First-principles data

ZnGa3Al4 [Pmna, #53] by DFT (r2SCAN) → zinc electric field gradient (Vzz) 1.37 ×10²¹ V/m², EFG asymmetry (Zn) 0.01, Zn quadrupolar coupling magnitude 4.03 MHz, highest nuclear quadrupole resonance frequency of zinc 1.21 MHz
cyanochroite (K2Cu(SO4)2·6H2O) by r²SCAN+U → potassium electric field gradient (Vzz) 0.73 ×10²¹ V/m², EFG asymmetry (K) 0.86, K quadrupolar coupling magnitude 1.07 MHz, highest nuclear quadrupole resonance frequency of potassium 0.598 MHz, copper electric field gradient (Vzz) -20.7 ×10²¹ V/m², EFG asymmetry (Cu) 0.93
Fr4BiSbCl12 [P4/mmm, #123] by r²SCAN+rVV10 → francium electric field gradient (Vzz) -3.61 ×10²¹ V/m², EFG asymmetry (Fr) 0.18, bismuth electric field gradient (Vzz) 3.16 ×10²¹ V/m², EFG asymmetry (Bi) 0.00, Bi quadrupolar coupling magnitude 32.2 MHz, highest nuclear quadrupole resonance frequency of bismuth 5.37 MHz
La8YIn2 [Immm] by DFT (r2SCAN) → yttrium electric field gradient (Vzz) -6.59 ×10²¹ V/m², EFG asymmetry (Y) 0.39, indium electric field gradient (Vzz) 4.56 ×10²¹ V/m², EFG asymmetry (In) 0.55, In quadrupolar coupling magnitude 85.2 MHz, highest nuclear quadrupole resonance frequency of indium 13.8 MHz
Tl3ICl2 [Immm, #71] by r²SCAN+rVV10 → iodine electric field gradient (Vzz) 3.52 ×10²¹ V/m², EFG asymmetry (I) 0.69, I quadrupolar coupling magnitude 58.6 MHz, highest nuclear quadrupole resonance frequency of iodine 16.3 MHz, chlorine electric field gradient (Vzz) 0.57 ×10²¹ V/m², EFG asymmetry (Cl) 0.74
Ba3SrZn2W2O12 [R3m, #160] by DFT (r2SCAN) → strontium electric field gradient (Vzz) -0.89 ×10²¹ V/m², EFG asymmetry (Sr) 0.00, Sr quadrupolar coupling magnitude 6.58 MHz, highest nuclear quadrupole resonance frequency of strontium 1.10 MHz
K4TlY3O8 [R-3m] by DFT (r2SCAN) → thallium electric field gradient (Vzz) 10.5 ×10²¹ V/m², EFG asymmetry (Tl) 0.00, yttrium electric field gradient (Vzz) 7.44 ×10²¹ V/m², EFG asymmetry (Y) 0.31
C16H32Cl2Ga2N2O2 [P-1, #2] by r²SCAN+rVV10 → nitrogen electric field gradient (Vzz) -5.37 ×10²¹ V/m², EFG asymmetry (N) 0.61, N quadrupolar coupling magnitude 2.65 MHz, highest nuclear quadrupole resonance frequency of nitrogen 2.39 MHz, gallium electric field gradient (Vzz) -23.6 ×10²¹ V/m², EFG asymmetry (Ga) 0.46
CrWO4 [Pc, #7] by r²SCAN+U → chromium electric field gradient (Vzz) -1.49 ×10²¹ V/m², EFG asymmetry (Cr) 0.20, Cr quadrupolar coupling magnitude 5.40 MHz, highest nuclear quadrupole resonance frequency of chromium 2.72 MHz, tungsten electric field gradient (Vzz) 22.6 ×10²¹ V/m², EFG asymmetry (W) 0.24
CaLa3S4 [Pm-3m] by r²SCAN+rVV10 → calcium electric field gradient (Vzz) 0.00 ×10²¹ V/m², lanthanum electric field gradient (Vzz) -1.15 ×10²¹ V/m², EFG asymmetry (La) 0.00, La quadrupolar coupling magnitude 5.70 MHz, highest nuclear quadrupole resonance frequency of lanthanum 1.22 MHz
Ni2HTeO6 [P1, #1] by r²SCAN+U → hydrogen electric field gradient (Vzz) 3.68 ×10²¹ V/m², EFG asymmetry (H) 0.03, H quadrupolar coupling magnitude 0.254 MHz, highest nuclear quadrupole resonance frequency of hydrogen 0.192 MHz, tellurium electric field gradient (Vzz) 13.0 ×10²¹ V/m², EFG asymmetry (Te) 0.51
LaPdPt [Cmcm, #63] by DFT (r2SCAN) → lanthanum electric field gradient (Vzz) -9.53 ×10²¹ V/m², EFG asymmetry (La) 0.36, La quadrupolar coupling magnitude 47.5 MHz, highest nuclear quadrupole resonance frequency of lanthanum 10.0 MHz, palladium electric field gradient (Vzz) -15.6 ×10²¹ V/m², EFG asymmetry (Pd) 0.80
TaVO4 [Cmmm, #65] by r²SCAN+U → tantalum electric field gradient (Vzz) 22.6 ×10²¹ V/m², EFG asymmetry (Ta) 0.95, Ta quadrupolar coupling magnitude 1736 MHz, highest nuclear quadrupole resonance frequency of tantalum 336 MHz, vanadium electric field gradient (Vzz) 8.31 ×10²¹ V/m², EFG asymmetry (V) 0.25
Sc4Zr5 [I4/mmm] by DFT (r2SCAN) → scandium electric field gradient (Vzz) 0.13 ×10²¹ V/m², EFG asymmetry (Sc) 0.35, Sc quadrupolar coupling magnitude 0.697 MHz, highest nuclear quadrupole resonance frequency of scandium 0.147 MHz
Ti2AgIn3 [P4/mmm, #123] by DFT (r2SCAN) → titanium electric field gradient (Vzz) 3.43 ×10²¹ V/m², EFG asymmetry (Ti) 0.00, Ti quadrupolar coupling magnitude 20.5 MHz, highest nuclear quadrupole resonance frequency of titanium 4.39 MHz, silver electric field gradient (Vzz) 1.29 ×10²¹ V/m², EFG asymmetry (Ag) 0.00
V2CrPd8 [C2/m, #12] by DFT (r2SCAN) → vanadium electric field gradient (Vzz) 1.05 ×10²¹ V/m², EFG asymmetry (V) 0.41, V quadrupolar coupling magnitude 1.32 MHz, highest nuclear quadrupole resonance frequency of vanadium 0.277 MHz, chromium electric field gradient (Vzz) 0.85 ×10²¹ V/m², EFG asymmetry (Cr) 0.99
C6H10Cl6O2 [P2_1/c, #14] by r²SCAN+rVV10 → oxygen electric field gradient (Vzz) -18.5 ×10²¹ V/m², EFG asymmetry (O) 0.85, O quadrupolar coupling magnitude 11.5 MHz, highest nuclear quadrupole resonance frequency of oxygen 3.11 MHz
Ti2V2Zn [I4/mmm, #139] by DFT (r2SCAN) → titanium electric field gradient (Vzz) 1.14 ×10²¹ V/m², EFG asymmetry (Ti) 0.14, Ti quadrupolar coupling magnitude 6.82 MHz, highest nuclear quadrupole resonance frequency of titanium 1.46 MHz, vanadium electric field gradient (Vzz) 2.06 ×10²¹ V/m², EFG asymmetry (V) 0.20
Y2MnAuC [P4/mmm] by DFT (r2SCAN) → yttrium electric field gradient (Vzz) -17.2 ×10²¹ V/m², EFG asymmetry (Y) 0.14, manganese electric field gradient (Vzz) -18.7 ×10²¹ V/m², EFG asymmetry (Mn) 0.00, Mn quadrupolar coupling magnitude 149 MHz, highest nuclear quadrupole resonance frequency of manganese 44.7 MHz
K4IBr3 [Cmmm] by r²SCAN+rVV10 → iodine electric field gradient (Vzz) -1.61 ×10²¹ V/m², EFG asymmetry (I) 0.90, I quadrupolar coupling magnitude 26.9 MHz, highest nuclear quadrupole resonance frequency of iodine 7.22 MHz
La2Pt4AuSi3 [P-4m2, #115] by DFT (r2SCAN) → lanthanum electric field gradient (Vzz) 4.37 ×10²¹ V/m², EFG asymmetry (La) 0.94, La quadrupolar coupling magnitude 21.8 MHz, highest nuclear quadrupole resonance frequency of lanthanum 4.22 MHz
Na3In(PO4)2 [C2/m, #12] by DFT (r2SCAN) → indium electric field gradient (Vzz) -4.35 ×10²¹ V/m², EFG asymmetry (In) 0.60, In quadrupolar coupling magnitude 81.2 MHz, highest nuclear quadrupole resonance frequency of indium 13.1 MHz, phosphorus electric field gradient (Vzz) -2.22 ×10²¹ V/m², EFG asymmetry (P) 0.26
Cu3Au8Al2 [Cmmm, #65] by DFT (r2SCAN) → aluminum electric field gradient (Vzz) 0.05 ×10²¹ V/m², Al quadrupolar coupling magnitude 0.170 MHz, highest nuclear quadrupole resonance frequency of aluminum 0.051 MHz
CoTeSe2 [C2/m] by DFT (r2SCAN) → cobalt electric field gradient (Vzz) 3.22 ×10²¹ V/m², EFG asymmetry (Co) 0.10, Co quadrupolar coupling magnitude 32.7 MHz, highest nuclear quadrupole resonance frequency of cobalt 7.00 MHz, tellurium electric field gradient (Vzz) 59.6 ×10²¹ V/m², EFG asymmetry (Te) 0.06